DFT results

Calculations on Ga$_3$Al$_2$N$_3$As$_2$ (Cm) with r2SCAN yield a cell volume of 297.5 Å³, a number of atoms in the cell of 20 and a volume per atom of 14.88 Å³.